crystal	symmetry	case	functional	remark	result
Zr2CSi	P63/mmc	-	HSE12	-	lowest optical-branch frequency at the BZ center (negative for an imaginary mode) 85.43 cm^-1
GaZn2Ge	R3m	-	PBEsol	-	lowest optical-branch frequency at the BZ center (negative for an imaginary mode) 104.2 cm^-1
MgVN₂	R-3m, rhombohedral	-	PET-OMAD-S (machine-learned potential)	-	lowest optical-branch frequency at the BZ center (negative for an imaginary mode) 215.5 cm^-1
GaAl₂P₂Sb	I-4m2, tetragonal	-	r2SCAN	-	lowest optical-branch frequency at the BZ center (negative for an imaginary mode) 87.95 cm^-1; average lattice thermal conductivity at 300 K 30.21 W m⁻¹ K⁻¹; κ_L perpendicular to c at 300 K 35.01 W m⁻¹ K⁻¹; direction-averaged lattice contribution to the thermal conductivity at 300 K with every element isotopically pure 31.20 W m⁻¹ K⁻¹
Zr3TiSe2Te6	P2/m	+1% biaxial strain in the (001) plane	r2SCAN+D3(BJ)	-	lowest optical-branch frequency at the BZ center (negative for an imaginary mode) 38.82 cm^-1
Al₃BP₃N	Pmm2, orthorhombic	-	PBEsol	-	lowest optical-branch frequency at the BZ center (negative for an imaginary mode) -563.2 cm^-1
CePdP	P6₃/mmc, hexagonal	-	PBEsol	-	lowest optical-branch frequency at the BZ center (negative for an imaginary mode) 50.57 cm^-1
BeMn₃Se₄	R3m, rhombohedral	-	PET-OMat-S (machine-learned potential)	not the ground state	lowest optical-branch frequency at the BZ center (negative for an imaginary mode) 32.47 cm^-1
CuGeSbTe	R3m, rhombohedral	-	PBEsol	-	lowest optical-branch frequency at the BZ center (negative for an imaginary mode) 38.91 cm^-1
GaPOTeSe₂	P1, triclinic	-	HSE06	-	lowest optical-branch frequency at the BZ center (negative for an imaginary mode) 40.56 cm^-1
tin sesquisulfide	P-3m1, trigonal	in the Sn₂Se₃ lattice	r2SCAN+rVV10	-	lowest optical-branch frequency at the BZ center (negative for an imaginary mode) 48.55 cm^-1
CsAlSe₃	Cc, monoclinic	+1.6% (001) biaxial strain	PBEsol	-	lowest optical-branch frequency at the BZ center (negative for an imaginary mode) 19.95 cm^-1
TaNb₂Mo₅	I4/mmm, tetragonal	-1% (001) biaxial strain	PBEsol	-	lowest optical-branch frequency at the BZ center (negative for an imaginary mode) 134.8 cm^-1
NbOsAs	F-43m	-	PBEsol	-	lowest optical-branch frequency at the BZ center (negative for an imaginary mode) 199.8 cm^-1; average lattice thermal conductivity at 300 K 29.84 W m⁻¹ K⁻¹; direction-averaged lattice contribution to the thermal conductivity at 300 K with every element isotopically pure 30.21 W m⁻¹ K⁻¹
CuGeSiP₃	Cm, monoclinic	-	PET-OMAD-S (machine-learned potential)	-	lowest optical-branch frequency at the BZ center (negative for an imaginary mode) 88.61 cm^-1; average lattice thermal conductivity at 300 K 22.03 W m⁻¹ K⁻¹; direction-averaged lattice contribution to the thermal conductivity at 300 K with every element isotopically pure 22.64 W m⁻¹ K⁻¹
BaTiAs2	P63/mmc	+3.6% biaxial strain in the (0001) plane	PBEsol	-	lowest optical-branch frequency at the BZ center (negative for an imaginary mode) 66.04 cm^-1
HfIrSn	F-43m, cubic	-	LDA	-	lowest optical-branch frequency at the BZ center (negative for an imaginary mode) 147.9 cm^-1
TiIrZnAl	F-43m	-	PET-MAD-S 1.6 (machine-learned potential)	-	lowest optical-branch frequency at the BZ center (negative for an imaginary mode) 101.0 cm^-1
tetradymite-type Bi₂Te₂Se	-	uniaxial strain ∥ [1-100]: +3%, transverse dimensions constant	PET-OMat-S+D3(BJ) (machine-learned potential)	-	lowest optical-branch frequency at the BZ center (negative for an imaginary mode) 36.04 cm^-1
inverse perovskite La₃InO	-	uniaxially strained by +1.5% along [110]	PBEsol	-	lowest optical-branch frequency at the BZ center (negative for an imaginary mode) 82.11 cm^-1
Co₃Ge	I4/mmm, tetragonal	-	CHGNet 0.3.0 (machine-learned potential)	-	lowest optical-branch frequency at the BZ center (negative for an imaginary mode) 47.07 cm^-1
Ca₃Al₂Se₆	R3, rhombohedral	-	PET-OMAD-S (machine-learned potential)	-	lowest optical-branch frequency at the BZ center (negative for an imaginary mode) 40.11 cm^-1
TaIrSi	F-43m, cubic	-	PBEsol	-	lowest optical-branch frequency at the BZ center (negative for an imaginary mode) 201.6 cm^-1; ε_∞ (isotropic average) 17.87; direction-averaged n(0) 4.228; birefringence Δn (n_e − n_o) 0.000
MgHg4SeTe4	Imm2	-	r2SCAN	-	lowest optical-branch frequency at the BZ center (negative for an imaginary mode) 12.00 cm^-1
InYO₂	R-3m, rhombohedral	-	SevenNet-l3i5 (machine-learned potential)	-	lowest optical-branch frequency at the BZ center (negative for an imaginary mode) 53.69 cm^-1
ordered Hg₀.₂₅Zn₀.₇₅S₀.₇₅Se₀.₂₅	R3m, rhombohedral	-	Stillinger-Weber (force field)	-	lowest optical-branch frequency at the BZ center (negative for an imaginary mode) 97.57 cm^-1
LaCuO₂	P6₃/mmc, hexagonal	-	PBEsol+D3(BJ)	-	lowest optical-branch frequency at the BZ center (negative for an imaginary mode) 26.49 cm^-1
K₂N₃I	P4/mbm, tetragonal	-	SevenNet-l3i5 (machine-learned potential)	-	lowest optical-branch frequency at the BZ center (negative for an imaginary mode) 37.21 cm^-1
orthorhombic beryllium silicon nitride	-	-0.8% (001) biaxial strain	r2SCAN	-	lowest optical-branch frequency at the BZ center (negative for an imaginary mode) 303.4 cm^-1; ε_∞ (isotropic average) 4.266; direction-averaged n(0) 2.065
Al₃B₂P₃As₂	R3m, rhombohedral	+0.75% (0001) biaxial strain	HSEsol	-	lowest optical-branch frequency at the BZ center (negative for an imaginary mode) 68.24 cm^-1
BaAuH₃	R3m, rhombohedral	-	PBEsol	-	lowest optical-branch frequency at the BZ center (negative for an imaginary mode) 58.04 cm^-1; ε_∞ (isotropic average) 6.738; direction-averaged n(0) 2.596; birefringence Δn (n_e − n_o) -0.234
BaZnGe	P63/mmc	+1.6% biaxial strain in the (0001) plane	r2SCAN	-	lowest optical-branch frequency at the BZ center (negative for an imaginary mode) 65.13 cm^-1